Simulation summary

In experiments on MgSrF4 (Cmcm), the density is 3.9 g/cm³ (X-ray density, X-ray powder diffraction). Calculations on MgSrF$_{4}$ (P2$_{1}$/c, no. 14) with r2SCAN meta-GGA (remark: elastically unstable) yield a mass density of 3.87 g cm⁻³.

Calculations on CdSnPb$_{2}$Te$_{4}$ (R3m, no. 160) (R3m ordered phase, 10% dissimilar pairs) with r2SCAN meta-GGA yield a mass density of 7.395 g cm⁻³, a ⟨d$_{NN}$⟩ of 3.174 angstrom, a length of lattice vector a of 4.511 angstrom and a lattice parameter c of 88.38 angstrom.